crystal & space group & theory & remark & result \\
\hline
BaMnNpO5 & C2/c & r2SCAN+U & - & net magnetic moment 6.0 μB/formula unit \\
CaRhH$_3$ & No. 194 & r2SCAN & - & total magnetic moment 0.00 μB per formula unit \\
Li$_4$Cu$_2$Mn$_2$O$_7$ & No. 12 & r2SCAN & another spin order may be lower & magnetic moment per formula unit 7.5 μB \\
BaGeSi & No. 62 & r2SCAN & - & net magnetic moment 0.00 μB per formula unit \\
Co$_2$Ag$_2$CuNi & No. 12 & LDA & another spin order may be lower & magnetic moment 3.65 μB per formula unit \\
GaTiF$_6$ & No. 2 & r2SCAN+U & - & total spin moment 1.00 μB/formula unit \\
Rb$_2$SiAs$_2$ & No. 72 & r2SCAN & - & net magnetic moment 0.00 μB/formula unit \\
CuCrSnS$_4$ & No. 74 & r2SCAN & - & net moment per formula unit 0.00 μB \\
Fe$_2$Al$_3$ & No. 164 & TASK & not the ground state & magnetic moment per formula unit 4.42 μB \\
Mn$_4$Pd$_5$Sn$_4$ & No. 115 & r2SCAN & - & magnetic moment 16.5 μB per formula unit \\
SrBiVO$_5$ & No. 2 & r2SCAN+rVV10 & - & magnetic moment 0.00 μB/formula unit \\
Nb$_5$W$_3$ & No. 166 & r2SCAN & - & magnetic moment 0.00 μB per formula unit \\
B2 TiNi & No. 221 & optB86b-vdW & - & magnetic moment 0.00 μB per formula unit \\
Ag$_2$MnSe$_3$ & No. 15 & r2SCAN & - & total magnetic moment per formula unit 3.41 μ_B \\
CsKNb$_2$O$_6$ & No. 160 & r2SCAN & - & total magnetic moment per formula unit 0.00 μB \\
RbTcH2Br8 & C2/m & r2SCAN+rVV10 & - & magnetic moment 2.02 μB/formula unit \\